We ran DFT-PBE on WRu (P4/mmm) and found that its cell volume V (Z = 1) is 30.03 Å³.
We ran DFT-HSE06 on Cr2FePt9 (P4/mmm) and found that its cell volume V (12 atoms) is 178.3 Å³.
We ran PET-MAD-S 1.6+D3(BJ) (machine-learned potential) on PbMgSe2 (P3m1) and found that its conventional cell volume is 127.1 Å³ and its number of formula units Z is 1.
We ran DFT-r2SCAN on CaRu2O6 (P-31m) and found that its cell volume (Z = 1) is 112.5 Å³.
When Lu2Mn3NiGe4 (C222) is calculated with MACE-MPA-0 (machine-learned potential), the cell volume V is 324.8 Å³ and the number of formula units Z is 2.
When B2 TiOs (Pm-3m) is calculated with DFT-r2SCAN, the cell volume V (Z = 1) is 29.23 Å³.
We ran PET-OMat-S (machine-learned potential) on Ge2Sn2S3Se (Pm) (remark: doubtful: it relaxed to a cell whose proportions differ from the given one's by over 8%) and found that its conventional cell volume is 210.5 Å³, its number of formula units Z is 1 and its volume per atom is 26.32 Å³.
We ran DFT-r2SCAN on ZnBeMo2N4 (P3m1) and found that its volume of the conventional unit cell is 76.88 Å³ and its number of atoms in the cell is 8.
When LuCuZnTe3 (R3m) is calculated with r²SCAN+rVV10, the unit-cell volume (hexagonal axes) is 491.4 Å³ and the number of formula units Z is 3.
We ran r²SCAN+D3(BJ) on C10H6Br2AuI4N2 (P-1) and found that its unit-cell volume is 453.8 Å³ and its number of atoms in the cell is 25.
We ran CHGNet 0.3.0 (machine-learned potential) on hexagonal close-packed Ir and found that its unit-cell volume (2 atoms) is 29.14 Å³ and its volume per atom is 14.57 Å³.
When TiNbRh2Cu (Ama2) is calculated with DFT-PBEsol, the cell volume V is 610.1 Å³ and the number of atoms in the cell is 40.
When Gd3AuO6 (P-1) is calculated with DFT-r2SCAN, the conventional cell volume is 141.0 Å³, the number of atoms in the cell is 10 and the volume per atom is 14.10 Å³.
We ran DFT-r2SCAN on NaLu(SeO4)2 (C2/m) and found that its conventional cell volume (24 atoms) is 358.3 Å³ and its volume per atom is 14.93 Å³.
When Mn2Co3Zn (Cmmm) is calculated with DFT-r2SCAN, the unit-cell volume is 142.6 Å³ and the number of atoms in the cell is 12.
We ran DFT-r2SCAN on In4P2BiSb (Pmm2) and found that its unit cell volume is 247.3 Å³ and its number of formula units Z is 1.
We ran DFT-r2SCAN on MoGeC2 (P3m1) and found that its unit cell volume is 99.20 Å³ and its number of atoms in the cell is 8.
We ran DFT-HSE06 on YZrAl (P4/nmm) and found that its volume of the conventional unit cell (6 atoms) is 150.2 Å³.
When Al5Ga3N6Sb2 (Cm) is calculated with DFT-r2SCAN, the volume of the unit cell (32 atoms) is 457.8 Å³ and the volume per atom is 14.30 Å³.
We ran DFT-r2SCAN on Zn7Ga2 (P-31m) and found that its conventional cell volume is 135.7 Å³ and its number of formula units Z is 1.
When Ta7Ge (Fmmm) is calculated with PET-OMat-S (machine-learned potential), the conventional cell volume (Z = 4) is 575.0 Å³.
We ran DFT-PBEsol on Ni2Ge (P63/mmc) and found that its unit cell volume is 68.44 Å³ and its number of atoms in the cell is 6.
We ran DFT-r2SCAN on MgSnSiO5 (Amm2) and found that its unit cell volume (Z = 4) is 355.4 Å³.
When Al2NP (P3m1) is calculated with optB86b-vdW, the volume of the conventional unit cell is 60.45 Å³ and the number of formula units Z is 1.